Calculated properties

| formula | symmetry | theory | remark | result |
|---|---|---|---|---|
| RhPd4 | R-3m | r²SCAN+rVV10 | - | conventional cell volume (hexagonal axes, 15 atoms) 217.1 Å³ |
| BaSrY2S5 | Pbam | DFT-r2SCAN | - | cell volume V 968.0 Å³; number of formula units Z 4 |
| face-centered cubic argon | - | r²SCAN+D3(BJ) | - | cell volume (4 atoms) 148.6 Å³ |
| InGaAlP3 | Imm2 | DFT-PBEsol | - | unit cell volume (12 atoms) 262.5 Å³; volume per atom 21.87 Å³ |
| InBP2 | P-4m2 | LAK | - | volume of the conventional unit cell (Z = 1) 73.49 Å³ |
| BiAuO3 | Pnma | DFT-r2SCAN | - | unit cell volume 299.0 Å³; number of atoms in the cell 20; volume per atom 14.95 Å³ |
| Sr5Ge2P6 | Pbam | r²SCAN+rVV10 | - | volume of the unit cell 657.5 Å³; number of formula units Z 2 |
| Mo3Co3Sn2Si2 | Pm | PET-OMat-S (machine-learned potential) | - | unit cell volume 155.0 Å³; number of atoms in the cell 10 |
| AgBi3S6 | P-1 | HISS | - | volume of the unit cell (10 atoms) 244.6 Å³ |
| NbNi | P4/mmm | DFT (LDA) | - | volume of the conventional unit cell 26.88 Å³; number of formula units Z 1; volume per atom 13.44 Å³ |
| zirconium triselenide | P2_1/m | BLYP | it relaxed far from the starting structure | conventional cell volume 347.4 Å³; number of atoms in the cell 8 |
| titanium orthosilicate | Pmma | DFT-r2SCAN | - | unit cell volume 243.8 Å³; number of atoms in the cell 12 |
| KLiTa2O6 | R3 | DFT-PBEsol | - | conventional cell volume (hexagonal axes) 368.8 Å³; number of formula units Z 3 |
| tetragonal tungstia | P4/ncc | DFT-PBEsol | - | volume of the unit cell 216.9 Å³; number of atoms in the cell 16 |
| Cd4Sn3GeAs8 | C2 | PET-MAD-S 1.6 (machine-learned potential) | - | conventional cell volume 882.7 Å³; number of atoms in the cell 32 |
| Cs4F2ICl | P4/mnc | SevenNet-l3i5 (machine-learned potential) | - | volume of the conventional unit cell (Z = 2) 627.9 Å³ |
| CoNi3Cu4 | Cmm2 | BEEF-vdW | - | unit cell volume (16 atoms) 185.9 Å³ |
| CoAu2AgIn | P3m1 | DFT-PBEsol | - | unit cell volume (Z = 1) 89.54 Å³; volume per atom 17.91 Å³ |
| AgBi2Te4 | R-3m | r²SCAN+rVV10 | - | unit-cell volume (hexagonal axes, Z = 18) 3955 Å³ |
| NaBaAgSnSe4 | I-4 | SevenNet-0 (machine-learned potential) | - | unit-cell volume 479.8 Å³; number of atoms in the cell 16; volume per atom 29.99 Å³ |
| strontium magnesium tetrafluoride | Cmc2_1 | DFT-PBE | - | unit cell volume 333.6 Å³; number of formula units Z 4 |
| Ba3ZrSn2O9 | P4/mmm | SevenNet-l3i5 (machine-learned potential) | - | cell volume 224.0 Å³; number of atoms in the cell 15 |
| CrGa2S4 | P-3m1 | r²SCAN+rVV10 | - | volume of the conventional unit cell 141.4 Å³; number of atoms in the cell 7 |
| LiLaTiO4 | P4/nmm | DFT-HSE06 | - | unit cell volume (Z = 2) 170.5 Å³; volume per atom 12.18 Å³ |